{"compound": "vanadyl molybdate", "space_group": "P4/n", "system": "substitutional fluorine on the oxygen site (F_O) (1-fold site), doped with 5% fluorine", "method": "r2SCAN+D3(BJ)", "net spin moment of the cell [μB]": 5, "largest spin moment on one atom [μB]": 1.485}
{"compound": "Cd2HgZn3Se6 (cadmium mercury zinc selenide)", "space_group": "P3m1", "system": "substitutional antimony on the cadmium site (Sb_Cd) (site 2 of 2), doped with 12.5% antimony", "method": "B3LYP", "remark": "doubtful", "net spin moment of the cell [μB]": 0.500, "largest spin moment on one atom [μB]": 0.212}
{"compound": "SrVSi2O7", "space_group": "P2_1/m", "system": "substitutional niobium on the vanadium site (Nb_V), on 1 of 4 sublattice sites", "method": "r2SCAN+rVV10", "remark": "doubtful: the run may have ended in a false, metastable or unconverged electronic or spin state", "net spin moment of the cell [μB]": 4}
{"compound": "α-trisilicon tetranitride", "space_group": "P31c", "system": "substitutional rhenium on the silicon site (Re_Si) (site 1 of 2), on 1 of 12 sublattice sites", "method": "TASK", "net spin moment of the cell [μB]": 0.998, "largest spin moment on one atom [μB]": 0.875}
{"compound": "Cd7Se3Te4", "space_group": "R3m", "system": "substitutional bismuth on the tellurium site (Bi_Te) (site 2 of 4), on 1 of 12 sublattice sites", "method": "r2SCAN+D3(BJ)", "remark": "doubtful: the moment doesn't fit the electron count, so bands are partly filled on this k-mesh", "net spin moment of the cell [μB]": 0.556, "largest spin moment on one atom [μB]": 0.148}
{"compound": "Al4P3As", "space_group": "P-4m2", "system": "Si substituting for Al (next to 4 P), 1 in 16", "method": "HSE06", "remark": "doubtful", "net spin moment of the cell [μB]": 0.000, "largest spin moment on one atom [μB]": 0.000}
{"compound": "scandium dioxide", "space_group": "C2/m", "system": "substitutional arsenic on the oxygen site (As_O) (next to 4 Sc), on 1 of 16 sublattice sites", "method": "TASK", "net spin moment of the cell [μB]": 1, "largest spin moment on one atom [μB]": 0.379}
{"compound": "PtS", "space_group": "P42/m", "system": "Co substituting for Pt (site 3 of 3), 12.5% Co", "method": "r2SCAN+rVV10", "net spin moment of the cell [μB]": 1, "largest spin moment on one atom [μB]": 1.122}
{"compound": "pyrochlore-type lanthanum zirconium oxide", "system": "substitutional bromine on the oxygen site (Br_O) (next to 4 La), on 1 of 28 sublattice sites", "method": "r2SCAN", "net spin moment of the cell [μB]": 1, "largest spin moment on one atom [μB]": 0.101}
{"compound": "NaMnSi2O6 pyroxene", "system": "neutral oxygen vacancy (V_O) (site 1 of 3), 40-atom supercell", "method": "r2SCAN", "net spin moment of the cell [μB]": 16, "largest spin moment on one atom [μB]": 3.878}
{"compound": "alpha-strontium metatantalate", "system": "substitutional silver on the strontium site (Ag_Sr), on 1 of 4 sublattice sites", "method": "BEEF-vdW", "remark": "doubtful: the moment doesn't fit the electron count, so bands are partly filled on this k-mesh", "net spin moment of the cell [μB]": 0.833, "largest spin moment on one atom [μB]": 0.312}
{"compound": "LiLuC2O6", "space_group": "R-3", "system": "substitutional barium on the lutetium site (Ba_Lu), on 1 of 4 sublattice sites", "method": "PBEsol", "net spin moment of the cell [μB]": 1, "largest spin moment on one atom [μB]": 0.039}